Simulation summary

| Compound | Symmetry | Theory | Remark | Result |
|---|---|---|---|---|
| Ta8Sn | I4/mmm | GGA-PBEsol | - | conventional cell volume (18 atoms) 325.0 Å³ |
| Lu2Zr2Se7 | Fd-3m | GGA-PBEsol | - | conventional cell volume (Z = 8) 2266 Å³; volume per atom 25.75 Å³ |
| YIr2Si | P6_3/mmc | r2SCAN+rVV10 | - | conventional cell volume 397.4 Å³; number of formula units Z 6 |
| Li2ZrN2 | P-3m1 | GGA-PBE | - | conventional cell volume 51.12 Å³; number of formula units Z 1 |
| Al2AsBr | Cm | PBE+D3(BJ) | - | conventional cell volume (Z = 6) 650.6 Å³ |
| PbS | P2_1/m | r²SCAN | - | conventional cell volume 927.0 Å³; number of atoms in the cell 20 |
| Li2Sr3Rh7 | R-3m | r²SCAN | - | conventional cell volume (hexagonal axes) 650.5 Å³; number of atoms in the cell 36 |
| Mg15Zn4O19 | P63 | HSE06 | - | conventional cell volume (Z = 2) 899.1 Å³ |
| NaBO2 | R-3c | r²SCAN | - | conventional cell volume (hexagonal axes) 773.3 Å³; number of atoms in the cell 72 |
| Sc3InO | Pmmm | MS2 | - | conventional cell volume (Z = 1) 90.16 Å³ |
| Sr2MnO4 | I4/mmm | r2SCAN+U | - | conventional cell volume (14 atoms) 179.3 Å³ |
| NaMnF4 | P21/c | r²SCAN | - | conventional cell volume (Z = 2) 154.8 Å³ |
| L21 GdPd2In | - | HSE06 | - | conventional cell volume 316.8 Å³; number of formula units Z 4 |
| Zr2Be2Zn | Cmmm | r²SCAN | - | conventional cell volume (10 atoms) 154.6 Å³; volume per atom 15.46 Å³ |
| cubic perovskite CaZrO3 | - | revTPSS | - | conventional cell volume 70.15 Å³; number of atoms in the cell 5 |
| Cd2GeSe4 | I-42m | LDA | - | conventional cell volume (Z = 2) 372.3 Å³ |
| B14Se5 | C2 | r2SCAN+rVV10 | - | conventional cell volume (38 atoms) 494.8 Å³ |
| FrCs2AgAt4 | I-42m | r2SCAN+rVV10 | - | conventional cell volume 772.3 Å³; number of atoms in the cell 16 |
| BaNiO3 | P63mc | PET-MAD-S 1.6 (machine-learned potential) | doubtful | conventional cell volume (Z = 2) 132.3 Å³; volume per atom 13.23 Å³ |
| PbZnS2 | R-3m | PET-MAD-S 1.6 (machine-learned potential) | - | conventional cell volume (hexagonal axes, 12 atoms) 251.5 Å³ |
| TiMoCN | R3m | GGA-PBEsol | - | conventional cell volume (hexagonal axes, Z = 3) 117.4 Å³ |
| FrInO2 | I-42d | AM05 | - | conventional cell volume (16 atoms) 348.9 Å³ |
| Sr2ScInTe4 | P2/m | GGA-PBEsol | - | conventional cell volume 257.0 Å³; number of atoms in the cell 8; volume per atom 32.12 Å³ |
| Ag2ClBr | Amm2 | GGA-PBEsol | - | conventional cell volume 169.3 Å³; number of atoms in the cell 8 |
| Pd8In | I4/mmm | GGA-PBEsol | - | conventional cell volume 269.8 Å³; number of atoms in the cell 18 |
| VW3Si8 | Immm | PET-OMat-S (machine-learned potential) | - | conventional cell volume (Z = 2) 324.0 Å³ |
| Cd3In | Pm-3m | r²SCAN | - | conventional cell volume (4 atoms) 90.96 Å³; volume per atom 22.74 Å³ |
| rock salt KBr | Fm-3m | TPSS | - | conventional cell volume 307.3 Å³; number of atoms in the cell 8; volume per atom 38.42 Å³ |
| Ca2Ni4AgSb3 | P-4m2 | HSE06 | - | conventional cell volume 190.9 Å³; number of atoms in the cell 10; volume per atom 19.09 Å³ |
| CoPtSi2 | P2_1 | GGA-PBE | - | conventional cell volume (8 atoms) 102.9 Å³; volume per atom 12.87 Å³ |
| Y2CoCu | P4/mmm | SevenNet-l3i5 (machine-learned potential) | not the ground state | conventional cell volume (Z = 1) 80.16 Å³; volume per atom 20.04 Å³ |
| Hf3W3C5N | P31m | PET-OMAD-S (machine-learned potential) | - | conventional cell volume 135.3 Å³; number of atoms in the cell 12; volume per atom 11.28 Å³ |